Calculated properties

## AgAuZn4 (F-43m)
r2SCAN results
energy above hull: 45 meV/atom
cohesive energy: 2.12 eV/atom
states at Fermi level: 0.16 per eV per atom
unenhanced Sommerfeld coefficient: 2.22 mJ/(mol K²)
density: 10.54 g/cm³
formation energy with spin-orbit coupling: -0.094 eV/atom

## tetragonal Nb2Ir2InSb (I-42d)
r2SCAN results
isochoric heat capacity (50 K): 39.0 J/(mol K)
isochoric heat capacity (100 K): 95.4 J/(mol K)
isochoric heat capacity (200 K): 132.0 J/(mol K)
isochoric heat capacity (298 K): 141.6 J/(mol K)
isochoric heat capacity (600 K): 147.6 J/(mol K)
isochoric heat capacity (1000 K): 148.8 J/(mol K)

## hexagonal Mn5Co (P-62m)
PBEsol+DMFT results
electronic heat capacity coefficient γ: 24.102 mJ/(mol K²)

## Te55Sb37Se8 glass
r2SCAN+rVV10 results
remark: a learned potential made the glass
vibrational entropy at 300 K: 6.03 k_B per atom
zero-point energy: 17.1 meV/atom

## SiO2-Li2O glass (molar ratio 90.7:9.3)
r2SCAN+rVV10 results
remark: a learned potential made the glass
vibrational entropy at 300 K: 1.72 k_B per atom
zero-point energy: 101 meV/atom

## V2CAs MAX phase
r2SCAN results
isochoric heat capacity (50 K): 7.6 J/(mol K)
isochoric heat capacity (100 K): 34.0 J/(mol K)
isochoric heat capacity (200 K): 65.6 J/(mol K)
isochoric heat capacity (298 K): 80.0 J/(mol K)
isochoric heat capacity (600 K): 93.6 J/(mol K)
isochoric heat capacity (1000 K): 97.6 J/(mol K)

## trigonal Ni2Ga2Al (P-3m1)
PBEsol+DMFT results
electronic heat capacity coefficient γ: 3.615 mJ/(mol K²)

## ZrTiAg, film, in (100) orientation,, slab thickness of about 9 Å
PBEsol+DMFT results
electronic heat capacity coefficient γ: 9.627 mJ/(mol K²)

## monoclinic Y2Ni2Ga3 (C2/m)
r2SCAN results
energy above hull: 63 meV/atom
cohesive energy: 4.35 eV/atom
states at Fermi level: 0.71 per eV per atom
unenhanced Sommerfeld coefficient: 11.76 mJ/(mol K²)
density: 6.84 g/cm³

## Mn5Ir4 (I4/mmm), at 6 GPa
PBEsol+DMFT results
remark: not the ground state
electronic heat capacity coefficient γ: 65.223 mJ/(mol K²)

## chalcopyrite ZnSiAs2
harmonic phonons in HSE06 (as a correction to r2SCAN's) results
vibrational entropy at 298 K by HSE06: 117.6 J/(mol K)
harmonic heat capacity at 298 K by HSE06: 89.2 J/(mol K)
ratio of the lowest phonon gap's upper edge to its lower (1 if there is no gap) by HSE06: 1.54
highest phonon at Γ without the LO shift by HSE06: 405 cm⁻¹
most imaginary phonon (negative, or 0 if there is none) by HSE06: 0 cm⁻¹
lowest optical phonon at Γ (negative if imaginary) by HSE06: 79 cm⁻¹
measured: standard entropy 129 J/(mol K) (298 K, integrated from measured Cp, low-temperature calorimetry)

## matlockite-type CaClF
r2SCAN results
vibrational entropy (50 K): 4.8 J/(mol K)
vibrational entropy (100 K): 21.9 J/(mol K)
vibrational entropy (200 K): 57.0 J/(mol K)
vibrational entropy (298 K): 83.1 J/(mol K)
vibrational entropy (600 K): 132.6 J/(mol K)
vibrational entropy (1000 K): 170.4 J/(mol K)

## monoclinic Mg6ZnGa2 (C2/m)
r2SCAN results
energy above hull: 84 meV/atom
cohesive energy: 1.99 eV/atom
states at Fermi level: 0.35 per eV per atom
unenhanced Sommerfeld coefficient: 7.47 mJ/(mol K²)
density: 3.31 g/cm³

## orthorhombic Bi2Ga2Al2O9 (Pbam)
r2SCAN results
isochoric heat capacity (50 K): 45 J/(mol K)
isochoric heat capacity (100 K): 110 J/(mol K)
isochoric heat capacity (200 K): 214 J/(mol K)
isochoric heat capacity (298 K): 276 J/(mol K)
isochoric heat capacity (600 K): 342 J/(mol K)
isochoric heat capacity (1000 K): 362 J/(mol K)

## HfCo2Si2 (I4/mmm)
r2SCAN results
isochoric heat capacity (50 K): 19.0 J/(mol K)
isochoric heat capacity (100 K): 49.5 J/(mol K)
isochoric heat capacity (200 K): 88.5 J/(mol K)
isochoric heat capacity (298 K): 105.5 J/(mol K)
isochoric heat capacity (600 K): 119.5 J/(mol K)
isochoric heat capacity (1000 K): 122.5 J/(mol K)

## hexagonal Pb2(BO3)F (P63/m)
r2SCAN results
vibrational entropy (50 K): 31.5 J/(mol K)
vibrational entropy (100 K): 77.0 J/(mol K)
vibrational entropy (200 K): 144.9 J/(mol K)
vibrational entropy (298 K): 194.6 J/(mol K)
vibrational entropy (600 K): 296.1 J/(mol K)
vibrational entropy (1000 K): 379.4 J/(mol K)

## tetragonal Ca9In4N (I4/m)
r2SCAN results
energy above hull: 44 meV/atom
cohesive energy: 2.94 eV/atom
states at Fermi level: 0.78 per eV per atom
unenhanced Sommerfeld coefficient: 25.9 mJ/(mol K²)
density: 3.33 g/cm³

## tetragonal CoGa3 (P42/mnm)
r2SCAN results
energy above hull: 0.0 meV/atom
cohesive energy: 3.50 eV/atom
states at Fermi level: 0.20 per eV per atom
unenhanced Sommerfeld coefficient: 1.88 mJ/(mol K²)
density: 7.28 g/cm³
measured: Sommerfeld coefficient 2.5 mJ/(mol K²) (tetragonal)

## monoclinic HfZrTiNi4As3P (Pm), +1% isotropic strain within the (001) plane
PBEsol+DMFT results
electronic heat capacity coefficient γ: 5.13 mJ/(mol K²)

## Se60As25Te15 glass
r2SCAN+rVV10 results
remark: a learned potential made the glass
vibrational entropy at 300 K: 5.33 k_B per atom
zero-point energy: 23.8 meV/atom

## rhombohedral Ca2CoPt3 (R-3m)
PBEsol+DMFT results
remark: not the ground state
electronic heat capacity coefficient γ: 13.638 mJ/(mol K²)

## Nb2CAs MAX phase
r2SCAN results
vibrational entropy (50 K): 3.6 J/(mol K)
vibrational entropy (100 K): 22.0 J/(mol K)
vibrational entropy (200 K): 61.2 J/(mol K)
vibrational entropy (298 K): 92.4 J/(mol K)
vibrational entropy (600 K): 155.2 J/(mol K)
vibrational entropy (1000 K): 204.8 J/(mol K)

## monoclinic NbP2 (C2/m), [010] axis strained uniaxially by +1.2%
PBEsol+DMFT results
electronic heat capacity coefficient γ: 0.378 mJ/(mol K²)

## orthorhombic ZnAl2GeN4 (Pmn21)
r2SCAN, harmonic, at constant volume results
harmonic heat capacity at 298 K by r2SCAN: 129.6 J/(mol K)

## amorphous Fe72Nb11Si9B8
r2SCAN results
remark: a learned potential made the glass
vibrational entropy at 300 K: 3.28 k_B per atom
zero-point energy: 43.0 meV/atom

## orthorhombic NdNi2In (Pmma)
r2SCAN results
energy above hull: 0.0 meV/atom
states at Fermi level: 0.55 per eV per atom
unenhanced Sommerfeld coefficient: 5.20 mJ/(mol K²)
density: 8.40 g/cm³

## YMo2B6 (P6/mmm), on the lattice of YNb2B6
PBEsol+DMFT results
electronic heat capacity coefficient γ: 14.805 mJ/(mol K²)

## orthorhombic Y2NbRu3 (Cmmm)
r2SCAN results
energy above hull: 17 meV/atom
cohesive energy: 5.96 eV/atom
states at Fermi level: 0.29 per eV per atom
unenhanced Sommerfeld coefficient: 4.14 mJ/(mol K²)
density: 8.71 g/cm³

## amorphous Ni60Nb40
r2SCAN results
remark: a learned potential made the glass
states at Fermi level: 0.89 per eV per atom
bare Sommerfeld coefficient: 2.5 ×10⁻⁴ k_B/K per atom

## tetragonal MnGaGe (I4/mmm)
r2SCAN results
energy above hull: 51 meV/atom
cohesive energy: 3.42 eV/atom
states at Fermi level: 0.53 per eV per atom
unenhanced Sommerfeld coefficient: 3.78 mJ/(mol K²)
density: 6.90 g/cm³

## trigonal Ni3P2Se8 (P-3m1)
r2SCAN+rVV10 results
isochoric heat capacity (50 K): 103 J/(mol K)
isochoric heat capacity (100 K): 192 J/(mol K)
isochoric heat capacity (200 K): 269 J/(mol K)
isochoric heat capacity (298 K): 295 J/(mol K)
isochoric heat capacity (600 K): 316 J/(mol K)
isochoric heat capacity (1000 K): 321 J/(mol K)

## orthorhombic TbSb2 (Cmce)
r2SCAN+rVV10, harmonic, at constant volume results
harmonic heat capacity at 298 K by r2SCAN: 73.2 J/(mol K)